r2SCAN meta-GGA run on LaBi2O4Te in P4/mmm finished: wavelength (dip in reflectance) = 670 nm, reflectance (dip in reflectance) = 11 %
AMSET without the carriers' screening of phonons (r2SCAN's bands fitted to HSE06's, with spin-orbit coupling) run on BaCu2O2 in I41/amd, temperature: 300, bands: hse06, carriers: holes, doping: 19 finished: mobility of holes at 300 K by AMSET = 3 cm²/(V s), mobility of holes at 300 K by AMSET along the second-best axis = 1 cm²/(V s), share of polar phonons in the pure crystal's scattering of holes at 300 K = 99 %, rate at which polar phonons scatter holes in the pure crystal at 300 K = 320.7 per ps, mobility with 10¹⁹ holes per cm³ at 300 K by AMSET = 3 cm²/(V s), conductivity with 10¹⁹ holes per cm³ at 300 K by AMSET = 4 S/cm
r2SCAN meta-GGA run on InSe in I4/mmm finished: field gradient Vzz (In) = -20.8 ×10²¹ V/m², field gradient's asymmetry (In) = 0.00, quadrupole coupling size (In) = 389 MHz, highest NQR line (In) = 64.8 MHz, field gradient Vzz (Se) = 8.04 ×10²¹ V/m², field gradient's asymmetry (Se) = 0.00
r2SCAN with HSE06 band edges run on RbSn2P3O12 in R-3, Sn(i) center (remark: further charges may be stable) finished: emission width at 300 K (electron capture at charge +4) = 0.81 eV
r2SCAN+U run on Cs2PuI2Cl4 in C2/m finished: field gradient Vzz (Cs) = 1.66 ×10²¹ V/m², field gradient's asymmetry (Cs) = 0.29, quadrupole coupling size (Cs) = 0.138 MHz, highest NQR line (Cs) = 0.029 MHz, field gradient Vzz (I) = 18.6 ×10²¹ V/m², field gradient's asymmetry (I) = 0.09
r2SCAN meta-GGA run on Al4Ga3Sr2Si in P-4m2 finished: interband ε2 (3 eV) = 20, interband ε2 (5 eV) = 4.9
r2SCAN meta-GGA run on Pt2IrNi9 in C2/m finished: volume = 11.8 Å³ per atom
r2SCAN meta-GGA run on In6PdCa2 in P-3m1 finished: wavelength (dip in reflectance) = 450 nm, reflectance (dip in reflectance) = 56 %